r2SCAN meta-GGA gives Sc2NiPd [P4/mmm, #123] (remark: metallic, and in good metals electrons carry most of the heat) a ratio of bulk modulus to shear modulus of 2.69, a compressional wave velocity of 5.31 km/s, a shear-wave speed c_s of 2.65 km/s, a Debye velocity of 2.97 km/s, a Debye temperature θ_D of 346 K and a minimum lattice contribution to the thermal conductivity of 0.90 W/m·K.

r2SCAN meta-GGA predicts that Sc4InSnN2 [P-6m2, #187] (remark: metallic, and in good metals electrons carry most of the heat) has a ratio of bulk modulus to shear modulus of 1.44, a compressional wave velocity of 6.36 km/s, a shear-wave speed c_s of 3.81 km/s, a Debye velocity of 4.22 km/s, a Debye temperature θ_D of 488 K and a minimum lattice contribution to the thermal conductivity of 1.2 W/m·K.

r2SCAN meta-GGA predicts that LaCu7O12 [Im-3] has a ratio of bulk modulus to shear modulus of 2.11, a compressional wave velocity of 7.04 km/s, a shear-wave speed c_s of 3.79 km/s, a Debye velocity of 4.23 km/s, a Debye temperature θ_D of 591 K and a minimum lattice contribution to the thermal conductivity of 1.8 W/m·K.

r2SCAN meta-GGA predicts that Sr3Ru4Sn4 [I-43m, #217] (remark: metallic, and in good metals electrons carry most of the heat) has a ratio of bulk modulus to shear modulus of 2.30, a compressional wave velocity of 4.47 km/s, a shear-wave speed c_s of 2.35 km/s, a Debye velocity of 2.62 km/s, a Debye temperature θ_D of 270 K and a minimum lattice contribution to the thermal conductivity of 0.61 W/m·K.

r2SCAN meta-GGA predicts that NbVSi [Pnma, #62] (remark: metallic, and in good metals electrons carry most of the heat) has a ratio of bulk modulus to shear modulus of 1.66, a compressional wave velocity of 7.58 km/s, a shear-wave speed c_s of 4.38 km/s, a Debye velocity of 4.87 km/s, a Debye temperature θ_D of 592 K and a minimum lattice contribution to the thermal conductivity of 1.5 W/m·K.

r²SCAN+U gives ZnVMoO4 [C2/c, #15] a ratio of bulk modulus to shear modulus of 3.12, a compressional wave velocity of 6.63 km/s, a shear-wave speed c_s of 3.14 km/s, a Debye velocity of 3.53 km/s, a Debye temperature θ_D of 469 K and a minimum lattice contribution to the thermal conductivity of 1.4 W/m·K.

r2SCAN meta-GGA gives parkerite-type Ni3Bi2S2 (remark: metallic, and in good metals electrons carry most of the heat) a ratio of bulk modulus to shear modulus of 3.39, a compressional wave velocity of 3.32 km/s, a shear-wave speed c_s of 1.53 km/s, a Debye velocity of 1.72 km/s, a Debye temperature θ_D of 194 K and a minimum lattice contribution to the thermal conductivity of 0.51 W/m·K.

r2SCAN meta-GGA predicts that BaGd2PtO5 [P4/mbm, #127] has a ratio of bulk modulus to shear modulus of 2.30, a compressional wave velocity of 4.95 km/s, a shear-wave speed c_s of 2.59 km/s, a Debye velocity of 2.90 km/s, a Debye temperature θ_D of 355 K and a minimum lattice contribution to the thermal conductivity of 0.95 W/m·K.

r2SCAN meta-GGA gives Sr2RhPt3Si4 [P-4m2, #115] (remark: metallic, and in good metals electrons carry most of the heat) a ratio of bulk modulus to shear modulus of 2.48, a compressional wave velocity of 4.60 km/s, a shear-wave speed c_s of 2.35 km/s, a Debye velocity of 2.64 km/s, a Debye temperature θ_D of 299 K and a minimum lattice contribution to the thermal conductivity of 0.75 W/m·K.

r2SCAN meta-GGA predicts that Y2RhAgGa4 [Amm2] (remark: metallic, and in good metals electrons carry most of the heat) has a ratio of bulk modulus to shear modulus of 1.93, a compressional wave velocity of 4.82 km/s, a shear-wave speed c_s of 2.66 km/s, a Debye velocity of 2.97 km/s, a Debye temperature θ_D of 334 K and a minimum lattice contribution to the thermal conductivity of 0.81 W/m·K.

r2SCAN meta-GGA predicts that MnFeNiAl [F-43m, #216] (remark: metallic, and in good metals electrons carry most of the heat) has a ratio of bulk modulus to shear modulus of 1.73, a compressional wave velocity of 6.56 km/s, a shear-wave speed c_s of 3.75 km/s, a Debye velocity of 4.17 km/s, a Debye temperature θ_D of 545 K and a minimum lattice contribution to the thermal conductivity of 1.5 W/m·K.

r2SCAN meta-GGA predicts that LaMgPd4Ga2 [R-3m, #166] (remark: metallic, and in good metals electrons carry most of the heat) has a ratio of bulk modulus to shear modulus of 3.62, a compressional wave velocity of 4.17 km/s, a shear-wave speed c_s of 1.87 km/s, a Debye velocity of 2.11 km/s, a Debye temperature θ_D of 241 K and a minimum lattice contribution to the thermal conductivity of 0.65 W/m·K.

r2SCAN meta-GGA gives Mo2Mn3Fe [P63/mmc, #194] (remark: metallic, and in good metals electrons carry most of the heat) a ratio of bulk modulus to shear modulus of 1.49, a compressional wave velocity of 5.86 km/s, a shear-wave speed c_s of 3.49 km/s, a Debye velocity of 3.86 km/s, a Debye temperature θ_D of 490 K and a minimum lattice contribution to the thermal conductivity of 1.3 W/m·K.

r2SCAN meta-GGA gives ZrNi2Pt [P4/mmm, #123] (remark: metallic, and in good metals electrons carry most of the heat) a ratio of bulk modulus to shear modulus of 2.26, a compressional wave velocity of 5.20 km/s, a shear-wave speed c_s of 2.74 km/s, a Debye velocity of 3.07 km/s, a Debye temperature θ_D of 378 K and a minimum lattice contribution to the thermal conductivity of 1.0 W/m·K.

r2SCAN meta-GGA gives ScZrPd [P4mm, #99] (remark: metallic, and in good metals electrons carry most of the heat) a ratio of bulk modulus to shear modulus of 2.70, a compressional wave velocity of 4.75 km/s, a shear-wave speed c_s of 2.37 km/s, a Debye velocity of 2.66 km/s, a Debye temperature θ_D of 292 K and a minimum lattice contribution to the thermal conductivity of 0.72 W/m·K.

r2SCAN meta-GGA predicts that Ca2Ir3O8 [C2/m] has a ratio of bulk modulus to shear modulus of 3.12, a compressional wave velocity of 5.04 km/s, a shear-wave speed c_s of 2.39 km/s, a Debye velocity of 2.69 km/s, a Debye temperature θ_D of 340 K and a minimum lattice contribution to the thermal conductivity of 0.99 W/m·K.

r2SCAN meta-GGA gives Ca2MgSbN [P4/mmm, #123] a ratio of bulk modulus to shear modulus of 1.20, a compressional wave velocity of 6.10 km/s, a shear-wave speed c_s of 3.83 km/s, a Debye velocity of 4.22 km/s, a Debye temperature θ_D of 458 K and a minimum lattice contribution to the thermal conductivity of 1.0 W/m·K.

r2SCAN meta-GGA gives Y2Hf2O5S2 [I4/mmm, #139] a ratio of bulk modulus to shear modulus of 2.43, a compressional wave velocity of 5.94 km/s, a shear-wave speed c_s of 3.06 km/s, a Debye velocity of 3.43 km/s, a Debye temperature θ_D of 401 K and a minimum lattice contribution to the thermal conductivity of 1.0 W/m·K.

r²SCAN+rVV10 predicts that BaAuBi [P-6m2, #187] (remark: metallic, and in good metals electrons carry most of the heat) has a ratio of bulk modulus to shear modulus of 2.03, a compressional wave velocity of 2.91 km/s, a shear-wave speed c_s of 1.59 km/s, a Debye velocity of 1.77 km/s, a Debye temperature θ_D of 165 K and a minimum lattice contribution to the thermal conductivity of 0.33 W/m·K.

r2SCAN meta-GGA predicts that Zr2N2Te [P63/mmc, #194] (remark: metallic, and in good metals electrons carry most of the heat) has a ratio of bulk modulus to shear modulus of 2.13, a compressional wave velocity of 5.84 km/s, a shear-wave speed c_s of 3.14 km/s, a Debye velocity of 3.50 km/s, a Debye temperature θ_D of 408 K and a minimum lattice contribution to the thermal conductivity of 1.0 W/m·K.

r2SCAN meta-GGA gives Ni2PtSe4 [P-1, #2] (remark: metallic, and in good metals electrons carry most of the heat) a ratio of bulk modulus to shear modulus of 2.36, a compressional wave velocity of 4.06 km/s, a shear-wave speed c_s of 2.11 km/s, a Debye velocity of 2.36 km/s, a Debye temperature θ_D of 267 K and a minimum lattice contribution to the thermal conductivity of 0.66 W/m·K.

r2SCAN meta-GGA gives SrCdBiH [P4/nmm, #129] a ratio of bulk modulus to shear modulus of 1.79, a compressional wave velocity of 3.01 km/s, a shear-wave speed c_s of 1.70 km/s, a Debye velocity of 1.89 km/s, a Debye temperature θ_D of 195 K and a minimum lattice contribution to the thermal conductivity of 0.43 W/m·K.

r2SCAN meta-GGA predicts that CaLa2Pd4Ge3 [P-4m2, #115] (remark: metallic, and in good metals electrons carry most of the heat) has a ratio of bulk modulus to shear modulus of 4.13, a compressional wave velocity of 3.96 km/s, a shear-wave speed c_s of 1.69 km/s, a Debye velocity of 1.91 km/s, a Debye temperature θ_D of 207 K and a minimum lattice contribution to the thermal conductivity of 0.54 W/m·K.

r2SCAN meta-GGA gives Y2Hf2N3 [C2/m, #12] (remark: metallic, and in good metals electrons carry most of the heat) a ratio of bulk modulus to shear modulus of 1.46, a compressional wave velocity of 5.93 km/s, a shear-wave speed c_s of 3.55 km/s, a Debye velocity of 3.93 km/s, a Debye temperature θ_D of 472 K and a minimum lattice contribution to the thermal conductivity of 1.2 W/m·K.

r2SCAN meta-GGA gives LaBiSnO6 [P-31c, #163] a ratio of bulk modulus to shear modulus of 2.51, a compressional wave velocity of 5.33 km/s, a shear-wave speed c_s of 2.72 km/s, a Debye velocity of 3.05 km/s, a Debye temperature θ_D of 368 K and a minimum lattice contribution to the thermal conductivity of 0.98 W/m·K.

r2SCAN meta-GGA gives YbNi2B2C [I4/mmm] (remark: metallic, and in good metals electrons carry most of the heat) a ratio of bulk modulus to shear modulus of 2.15, a compressional wave velocity of 5.93 km/s, a shear-wave speed c_s of 3.18 km/s, a Debye velocity of 3.55 km/s, a Debye temperature θ_D of 482 K and a minimum lattice contribution to the thermal conductivity of 1.4 W/m·K.

r2SCAN meta-GGA gives Sc8HfZr2 [C2/m] (remark: metallic, and in good metals electrons carry most of the heat) a ratio of bulk modulus to shear modulus of 2.02, a compressional wave velocity of 4.66 km/s, a shear-wave speed c_s of 2.55 km/s, a Debye velocity of 2.84 km/s, a Debye temperature θ_D of 292 K and a minimum lattice contribution to the thermal conductivity of 0.65 W/m·K.

r²SCAN+rVV10 gives C28H40NiO2P2 [P-1, #2] a ratio of bulk modulus to shear modulus of 2.06, a compressional wave velocity of 3.45 km/s, a shear-wave speed c_s of 1.87 km/s, a Debye velocity of 2.09 km/s, a Debye temperature θ_D of 299 K and a minimum lattice contribution to the thermal conductivity of 0.92 W/m·K.

r2SCAN meta-GGA gives Sc6As5Te [C2/m] (remark: metallic, and in good metals electrons carry most of the heat) a ratio of bulk modulus to shear modulus of 1.46, a compressional wave velocity of 5.78 km/s, a shear-wave speed c_s of 3.46 km/s, a Debye velocity of 3.82 km/s, a Debye temperature θ_D of 411 K and a minimum lattice contribution to the thermal conductivity of 0.92 W/m·K.

r2SCAN meta-GGA predicts that Al2Ge2O7 [P21/c] has a ratio of bulk modulus to shear modulus of 1.93, a compressional wave velocity of 7.37 km/s, a shear-wave speed c_s of 4.08 km/s, a Debye velocity of 4.55 km/s, a Debye temperature θ_D of 602 K and a minimum lattice contribution to the thermal conductivity of 1.7 W/m·K.

r²SCAN+rVV10 gives DyAgTe2 [P-421m, #113] a ratio of bulk modulus to shear modulus of 2.03, a compressional wave velocity of 3.26 km/s, a shear-wave speed c_s of 1.78 km/s, a Debye velocity of 1.98 km/s, a Debye temperature θ_D of 192 K and a minimum lattice contribution to the thermal conductivity of 0.40 W/m·K.

r2SCAN meta-GGA predicts that Sr4Pd5PtP6 [Immm, #71] (remark: metallic, and in good metals electrons carry most of the heat) has a ratio of bulk modulus to shear modulus of 2.09, a compressional wave velocity of 4.94 km/s, a shear-wave speed c_s of 2.67 km/s, a Debye velocity of 2.98 km/s, a Debye temperature θ_D of 332 K and a minimum lattice contribution to the thermal conductivity of 0.80 W/m·K.